First-principles data

At the DFT (r2SCAN) level, Cu2Al2Te3Se (C2) shows a cell volume of 413.9 Å³ and a number of atoms in the cell of 16.
At the PET-MAD-S 1.6 (machine-learned potential) level, Nb2SeS (P-6m2) shows a cell volume of 66.37 Å³ and a number of atoms in the cell of 4.
According to rVV10, SnPtSeS2 (C2/m) has a cell volume (Z = 4) of 507.4 Å³.
According to DFT (r2SCAN), TlCuRb2F6 (Fm-3m) has a cell volume of 657.9 Å³ and a number of formula units Z of 4.
According to r2SCAN+U, V2Fe3O8 (P-1) has a cell volume of 270.9 Å³ and a number of atoms in the cell of 26.
At the mBEEF level, Nb2TaP3 (I41md) shows a cell volume of 372.9 Å³, a number of atoms in the cell of 24 and a volume per atom of 15.54 Å³.
According to AM05, VReSb4 (Cm) has a cell volume (Z = 2) of 248.4 Å³.
According to r2SCAN+rVV10, CuTe (Fm-3m) has a cell volume of 160.4 Å³ and a number of atoms in the cell of 8.
At the r2SCAN+rVV10 level, RbBaBiTeO6 (F-43m) shows a cell volume (Z = 4) of 609.6 Å³.
At the r2SCAN+rVV10 level, In4RbI5 (I4/m) shows a cell volume (20 atoms) of 848.0 Å³.
At the DFT (PBEsol) level, Sn4CuAuNi2 (P312) shows a cell volume (24 atoms) of 441.5 Å³ and a volume per atom of 18.40 Å³.
At the DFT (r2SCAN) level, Ga6Al10B (R3m) shows a cell volume (hexagonal axes, 51 atoms) of 808.9 Å³ and a volume per atom of 15.86 Å³.
According to r2SCAN+rVV10, BaZnCl4 (Pnna) has a cell volume (Z = 4) of 670.3 Å³.
According to r2SCANh, Al2Ag3Te4I (P1) has a cell volume (10 atoms) of 317.2 Å³.
At the DFT (PBEsol) level, MoCr2N3 (P-3m1) shows a cell volume of 53.89 Å³ and a number of formula units Z of 1.
According to BEEF-vdW, Mg2PdAg (Fm-3m) has a cell volume of 283.4 Å³ and a number of atoms in the cell of 16.
At the DFT (PBEsol) level, Sn2ZnZr (P4/mmm) shows a cell volume of 82.21 Å³ and a number of formula units Z of 1.
At the DFT (PBEsol) level, SnAg2BaSe2STe (P1) shows a cell volume of 222.0 Å³ and a number of formula units Z of 1.
According to DFT (r2SCAN), VLi7As4 (P42/nmc) has a cell volume (24 atoms) of 428.2 Å³ and a volume per atom of 17.84 Å³.
According to r2SCAN+rVV10, GaCu3Te2I2 (P-4m2) has a cell volume (Z = 1) of 215.2 Å³.
At the r2SCAN+rVV10 level, C13H16N4PtS4 (P-1) shows a cell volume (Z = 2) of 835.2 Å³.
At the r2SCAN+rVV10 level, C18H16BrNO2 (P-1) shows a cell volume (76 atoms) of 736.4 Å³.
At the DFT (r2SCAN) level, AlCuTa (I4mm) shows a cell volume of 87.60 Å³ and a number of atoms in the cell of 6.
According to r2SCAN+rVV10, NaAg2HfF8 (P2/m) has a cell volume of 180.0 Å³ and a number of formula units Z of 1.
At the DFT (r2SCAN) level, Hf4MoSi3C8 (P3m1) shows a cell volume of 214.4 Å³ and a number of atoms in the cell of 16.
According to DFT (PBEsol), In3Ni3Rh3Sc2Y (Imm2) has a cell volume of 386.4 Å³ and a number of atoms in the cell of 24.
According to DFT (r2SCAN), NbSi (Cmmm) has a cell volume of 62.71 Å³, a number of formula units Z of 2 and a volume per atom of 15.68 Å³.
At the r2SCAN+U level, CrAl7Be4O16 (Pm) shows a cell volume of 231.0 Å³ and a number of formula units Z of 1.
At the DFT (r2SCAN) level, NbMoO5(OH) (P1) shows a cell volume (Z = 1) of 110.4 Å³.
At the MACE-MPA-0+D3(BJ) (machine-learned potential) level, Mg2SnSiN4 (I-42m) shows a cell volume (16 atoms) of 193.7 Å³.
According to DFT (r2SCAN), caesium iodate (CsIO3) (R3m) has a cell volume (hexagonal axes, Z = 3) of 306.9 Å³ and a volume per atom of 20.46 Å³.
According to DFT (PBE), Pb3Se2Te (Immm) has a cell volume (12 atoms) of 380.1 Å³.